Task: estimate the r²SCAN result for Ag2Au3Zn2 (Immm, No. 71).
Answer: 4d-projected electron count per Ag site in the occupied bands 9.9, occupied Ag 4d band centre relative to E_F -4.93 eV, 5d-projected electron count per Au site in the occupied bands 9.8, occupied Au 5d band centre relative to E_F -4.73 eV, 3d-projected electron count per Zn site in the occupied bands 10 and occupied Zn 3d band centre relative to E_F -7.80 eV

Task: estimate the r²SCAN result for Fe2Ga5Zr4 (P2/m, No. 10).
Answer: 4p-projected electron count per Ga site in the occupied bands 2.2 and occupied Ga 4p band centre relative to E_F -2.82 eV